First-principles data

[HSE06] LaIr4B4 (001) surface in No. 86, 5.9 Å film: calculated electronic band gap = 0.00 eV
[optB88-vdW] Rb4AlGa3Si2Ge2 in No. 44, +0.8% uniaxial strain along [001]: calculated electronic band gap = 0.00 eV
[r²SCAN+rVV10] C24H30B2N2O2 in No. 2: calculated electronic band gap = 1.72 eV
[HSE06] Ca2Pt3Si in No. 166: calculated electronic band gap = 0.00 eV
[HSE06] Au2Cd3 in No. 166: calculated electronic band gap = 0.00 eV
[B3LYP] In6WO12 in No. 148, -3% biaxial strain in the (0001) plane: calculated electronic band gap = 4.17 eV
[HSE06] Sr2Nb2O7 in Cmcm: calculated electronic band gap = 3.81 eV [experimental value: Sr2Nb2O7 (layered perovskite, Cmc21): band gap = 3.9 eV]
[r2SCAN] TaIrNiAl in No. 160: calculated electronic band gap = 0.00 eV
[HSE06] SrZn2O3 in Immm: calculated electronic band gap = 2.99 eV
[WC] NbCu2 in No. 191: calculated electronic band gap = 0.00 eV
[r2SCAN] Cs4Mg2PbSn in Amm2: calculated electronic band gap = 0.49 eV
[r²SCAN+rVV10] Be4ON2 in No. 227: calculated electronic band gap = 2.63 eV